Simulation summary

[r²SCAN] Ni3PdV2 (space group Pmm2): volume of the unit cell (Z = 1) = 71.52 Å³
[SCAN] AgSScTe (space group Pmm2): volume of the conventional unit cell = 93.07 Å³, number of atoms in the cell = 4
[GFN1-xTB (tight binding)] GaIn3N4 (space group P3m1): unit cell volume = 129.0 Å³, number of atoms in the cell = 8
[N12] CuGaHg2STe3 (space group Cm): unit-cell volume = 456.1 Å³, number of atoms in the cell = 16, volume per atom = 28.50 Å³
[GGA-PBEsol] BaO3Pd (space group P6_3/mmc): volume of the unit cell = 146.4 Å³, number of atoms in the cell = 10, volume per atom = 14.64 Å³
[GGA-PBE] B2Ir2Tm (space group Fddd): unit cell volume (Z = 8) = 580.8 Å³
[SevenNet-0 (machine-learned potential)] CdFe2Ti8Zn (space group I4/mmm) (remark: doubtful: it relaxed to a cell whose proportions differ from the given one's by over 8%): unit cell volume = 382.2 Å³, number of formula units Z = 2
[LDA] MgSSeTe2Tl2 (space group P1): unit cell volume (7 atoms) = 212.9 Å³
[GGA-PBEsol] AuCl (space group Fm-3m): unit cell volume (Z = 4) = 160.7 Å³
[r²SCAN] In4La2Pd3 (space group Pnma): unit cell volume (Z = 4) = 828.4 Å³, volume per atom = 23.01 Å³
[r²SCAN] AsBi2Ga3 (space group P3m1): cell volume V (Z = 1) = 173.1 Å³
[PET-MAD-S 1.6+D3(BJ) (machine-learned potential)] Ca4CI4 (space group I4/mmm): unit-cell volume (Z = 2) = 518.9 Å³
[r²SCAN] GeMnYb (space group P-62m): volume of the unit cell = 179.1 Å³, number of formula units Z = 3
[GGA-PBE] WMo3N4 (space group P2/m): unit cell volume (8 atoms) = 80.96 Å³
[MACE-MPA-0+D3(BJ) (machine-learned potential)] O4SiZr (space group Pmmm): unit cell volume = 127.9 Å³, number of formula units Z = 2
[BEEF-vdW] NbPt3S8 (space group P-3m1) (remark: doubtful: it relaxed to a cell whose proportions differ from the given one's by over 8%): unit cell volume = 263.3 Å³, number of atoms in the cell = 12
[r²SCAN] AgLuNi (space group Cmcm): unit-cell volume (12 atoms) = 215.6 Å³
[r²SCAN] AlMn6W (space group Pmmm): cell volume (8 atoms) = 115.7 Å³
[HSE] Ba6ZrO8 (space group Fm-3m): cell volume = 1241 Å³, number of formula units Z = 4
[GGA-PBEsol] Zr2Al (space group I4/mmm): cell volume V (6 atoms) = 120.7 Å³
[vdW-DF2] Br2Cl2MgNa2 (space group Cmmm): unit cell volume (Z = 2) = 370.9 Å³
[PET-OMAD-S (machine-learned potential)] LaSi3Ta (space group P6_3/mmc): conventional cell volume (10 atoms) = 187.7 Å³, volume per atom = 18.77 Å³
[r²SCAN] CaAu4Zn (space group Cmcm): unit cell volume = 463.9 Å³, number of atoms in the cell = 24, volume per atom = 19.33 Å³
[r²SCAN+rVV10] BiSTe (space group C2/m): unit cell volume (12 atoms) = 364.7 Å³, volume per atom = 30.39 Å³